Computed values

[PBEsol, harmonic, at constant volume] LiO₂Ti (space group I4₁/amd): vibrational heat capacity at 298 K from PBEsol harmonic phonon calculations = 74.0 J/(mol K)
[r2SCAN] HfRhPtAl (space group I-4m2): energy above the convex hull = 111 meV atom⁻¹, cohesive energy (E_coh) = 6.35 eV per atom, electronic DOS g(EF) = 0.16 per eV per atom, unrenormalised electronic heat capacity coefficient = 1.52 mJ/(mol K²), ρ = 13.28 g/cm^3, spin-orbit-corrected formation energy per atom = -1.081 eV per atom
[r2SCAN] BiCa₄Si (space group C2/c): energy above the convex hull = 93 meV atom⁻¹, cohesive energy (E_coh) = 3.19 eV per atom, electronic DOS g(EF) = 0.24 per eV per atom, unrenormalised electronic heat capacity coefficient = 3.36 mJ/(mol K²), ρ = 3.44 g/cm^3, spin-orbit-corrected formation energy per atom = -0.633 eV per atom
[r²SCAN+rVV10] WOF4 (space group I4): heat capacity Cv at 50 K = 29.4 J/(mol K), heat capacity Cv at 100 K = 60.6 J/(mol K), heat capacity Cv at 200 K = 95.4 J/(mol K), heat capacity Cv at 298 K = 114.6 J/(mol K), heat capacity Cv at 600 K = 137.4 J/(mol K), heat capacity Cv at 1000 K = 144.6 J/(mol K) [experiment: WOF4 (C2/m): heat capacity 31.93 cal/(mol K) (298 K)]
[r2SCAN] CaGaGeZn₂ (space group Imm2): energy above the convex hull = 13 meV atom⁻¹, cohesive energy (E_coh) = 2.75 eV per atom, electronic DOS g(EF) = 0.18 per eV per atom, unrenormalised electronic heat capacity coefficient = 2.15 mJ/(mol K²), ρ = 5.54 g/cm^3
[PBEsol+DMFT at 600 K with a fixed double counting] Ti4Ta2Ge5 (space group Ibam): magnetic-ion PDOS normalized to the total DOS at the poorer DMFT gap edge (0 when the gap is absent or determined by a wide band) = 0.00 %, electronic heat capacity coefficient by DMFT = 18.3 mJ/(mol K²)
[r2SCAN] BaPtZn₂ (space group R3̄m): energy above the convex hull = 13 meV atom⁻¹, cohesive energy (E_coh) = 3.25 eV per atom, electronic DOS g(EF) = 0.46 per eV per atom, unrenormalised electronic heat capacity coefficient = 4.32 mJ/(mol K²), ρ = 8.07 g/cm^3, spin-orbit-corrected formation energy per atom = -0.574 eV per atom
[r2SCAN] HP-LaPdSn: phonon entropy Sph(50 K) = 20.1 J/(mol K), phonon entropy Sph(100 K) = 55.8 J/(mol K), phonon entropy Sph(200 K) = 102.6 J/(mol K), phonon entropy Sph(298 K) = 131.4 J/(mol K), phonon entropy Sph(600 K) = 183.0 J/(mol K), phonon entropy Sph(1000 K) = 221.1 J/(mol K)